{"compound": "SbSiSe3", "space_group": "#148", "method": "r2SCAN+rVV10", "distance to the next valence band [eV]": 0.98}
{"compound": "Sc4SnN3", "space_group": "P63/mmc", "method": "r2SCAN", "wavelength (dip in reflectance) [nm]": 560, "reflectance (dip in reflectance) [%]": 34}
{"compound": "Ca2SiSe4", "space_group": "#65", "method": "GW (G0W0@r2SCAN)", "calculated band gap [eV]": 1.3}
{"compound": "crystalline PtTc–a-ZrO2 interface, with 2 O/nm² at the interface", "method": "r2SCAN", "remark": "a learned potential made the glass; this method failed its lab check", "effective work function [eV]": 4.867}